When Ni$_{13}$In$_9$ with 6/13 substitution of Ni atoms by Ag is calculated with DFT-r2SCAN, the volume change relative to the constituent elements is -10.62 %, the formation enthalpy ΔH$_f$ is -0.0668 eV/atom and the energy above competing phases is 0.0951 eV/atom.
When NiZn with Co substituted for 1 of the 10 Ni atoms and Al for 5 of the 10 Zn atoms is calculated with DFT-r2SCAN, the volume change relative to the constituent elements is -9.20 %, the formation enthalpy ΔH$_f$ is -0.4458 eV/atom and the energy above competing phases is 0.0058 eV/atom.
When Au$_3$In is calculated with DFT-r2SCAN, the volume change relative to the constituent elements is -6.77 %, the formation enthalpy ΔH$_f$ is -54.32 kJ/mol and the energy above competing phases is 0.60 kJ/mol.
When Cu$_3$Sn with Pd substituted for 6 of the 30 Cu atoms and Bi for 4 of the 10 Sn atoms is calculated with DFT-r2SCAN (remark: it fails the test of stability), the volume change relative to the constituent elements is -9.99 %, the formation enthalpy ΔH$_f$ is -0.0485 eV/atom and the energy above competing phases is 0.12 eV/atom.
When PdAl2 with In on 6 of 14 Al sites is calculated with DFT-r2SCAN (remark: it fails the test of stability), the volume change relative to the constituent elements is 3.08 %, the formation enthalpy ΔH$_f$ is -0.537 eV/atom and the energy above competing phases is 0.101 eV/atom.
When AuSn$_4$ is calculated with DFT-r2SCAN, the volume change relative to the constituent elements is -0.192 %, the formation enthalpy ΔH$_f$ is -34.60 kJ/mol, the energy above competing phases is 15.0 kJ/mol, the Young's modulus E is 40.3 GPa, the bulk elastic modulus is 61 GPa and the modulus of elasticity in shear is 14 GPa.
When Ni$_2$In with Cu substituted for 5 of the 16 Ni atoms and Sn for 2 of the 8 In atoms is calculated with DFT-r2SCAN, the volume change relative to the constituent elements is -14.2 %, the formation enthalpy ΔH$_f$ is -0.0703 eV/atom and the energy above competing phases is 0.096 eV/atom.
We ran DFT-r2SCAN on CuGa$_2$ and found that its volume change relative to the constituent elements is -8.57 %, its formation enthalpy ΔH$_f$ is -22.68 kJ/mol and its energy above competing phases is -6.3 kJ/mol.
When Ni$_5$Ga$_3$ is calculated with DFT-r2SCAN, the volume change relative to the constituent elements is -16.51 %, the formation enthalpy ΔH$_f$ is -277.12 kJ/mol, the energy above competing phases is -3.12 kJ/mol, the Young's modulus E is 197.800 GPa, the bulk elastic modulus is 187.4 GPa and the modulus of elasticity in shear is 74.7 GPa.
When Ag$_3$In with 7/15 substitution of Ag atoms by Cu is calculated with DFT-r2SCAN, the volume change relative to the constituent elements is -7.09 %, the formation enthalpy ΔH$_f$ is 0.0127 eV/atom and the energy above competing phases is 0.054 eV/atom.
We ran DFT-r2SCAN on Cu$_3$Sn with Ag substituted for 6 of the 30 Cu atoms and Sb for 2 of the 10 Sn atoms (remark: it fails the test of stability) and found that its volume change relative to the constituent elements is -7.98 %, its formation enthalpy ΔH$_f$ is 0.0343 eV/atom and its energy above competing phases is 0.055 eV/atom.
When AuSn with 3/10 substitution of Sn atoms by Zn is calculated with DFT-r2SCAN, the volume change relative to the constituent elements is 3.97 %, the formation enthalpy ΔH$_f$ is -0.1747 eV/atom and the energy above competing phases is 0.0264 eV/atom.
We ran DFT-r2SCAN on Cu6Sn5 with Ni on 2 of 12 Cu sites and Ga on 5 of 10 Sn sites and found that its volume change relative to the constituent elements is -5.79 %, its formation enthalpy ΔH$_f$ is -0.1104 eV/atom and its energy above competing phases is 0.0451 eV/atom.
When Pd3In7 is calculated with DFT-r2SCAN, the volume change relative to the constituent elements is -6.39 %, the formation enthalpy ΔH$_f$ is -448 kJ/mol, the energy above competing phases is -42 kJ/mol, the Young's modulus E is 122 GPa, the bulk elastic modulus is 87 GPa and the modulus of elasticity in shear is 48 GPa.
When AgAl with Ni substituted for 2 of the 10 Ag atoms and Pb for 1 of the 10 Al atoms is calculated with DFT-r2SCAN (remark: it fails the test of stability), the volume change relative to the constituent elements is 0.661 %, the formation enthalpy ΔH$_f$ is 0.0219 eV/atom and the energy above competing phases is 0.20 eV/atom.
When CuSn with Au substituted for 3 of the 10 Cu atoms and Ga for 2 of the 10 Sn atoms is calculated with DFT-r2SCAN, the volume change relative to the constituent elements is -2.78 %, the formation enthalpy ΔH$_f$ is -0.0961 eV/atom and the energy above competing phases is 0.030 eV/atom.
We ran DFT-r2SCAN on PtAl with 5/12 substitution of Al atoms by In and found that its volume change relative to the constituent elements is -9.85 %, its formation enthalpy ΔH$_f$ is -0.8484 eV/atom and its energy above competing phases is 0.0459 eV/atom.
We ran DFT-r2SCAN on Ag$_9$In$_4$ with 11/36 substitution of Ag atoms by Au and found that its volume change relative to the constituent elements is -6.11 %, its formation enthalpy ΔH$_f$ is -0.124 eV/atom and its energy above competing phases is 0.024 eV/atom.
When Ag9In4 with Pd on 14 of 36 Ag sites and Pb on 6 of 16 In sites is calculated with DFT-r2SCAN, the volume change relative to the constituent elements is -7.26 %, the formation enthalpy ΔH$_f$ is -0.2207 eV/atom and the energy above competing phases is 0.0505 eV/atom.
We ran DFT-r2SCAN on AgAl and found that its volume change relative to the constituent elements is -0.383 %, its formation enthalpy ΔH$_f$ is -4.62 kJ/mol, its energy above competing phases is -4.6 kJ/mol, its Young's modulus E is 103 GPa, its bulk elastic modulus is 102 GPa and its modulus of elasticity in shear is 39 GPa.
When Cu$_9$In$_4$ with Pt substituted for 4 of the 36 Cu atoms and Al for 6 of the 16 In atoms is calculated with DFT-r2SCAN, the volume change relative to the constituent elements is -7.21 %, the formation enthalpy ΔH$_f$ is -0.203 eV/atom and the energy above competing phases is 0.035 eV/atom.
When Pd$_2$Sn with 8/16 substitution of Pd atoms by Cu is calculated with DFT-r2SCAN (remark: it fails the test of stability), the volume change relative to the constituent elements is -10.60 %, the formation enthalpy ΔH$_f$ is -0.2647 eV/atom and the energy above competing phases is 0.1186 eV/atom.
When PtZn is calculated with DFT-r2SCAN, the volume change relative to the constituent elements is -4.80 %, the formation enthalpy ΔH$_f$ is -122.0 kJ/mol, the energy above competing phases is -30 kJ/mol, the Young's modulus E is 192 GPa, the bulk elastic modulus is 197 GPa and the modulus of elasticity in shear is 72 GPa.
When Cu$_6$Sn$_5$ with 4/12 substitution of Cu atoms by Ag is calculated with DFT-r2SCAN, the volume change relative to the constituent elements is -3.19 %, the formation enthalpy ΔH$_f$ is -0.0012 eV/atom and the energy above competing phases is 0.0397 eV/atom.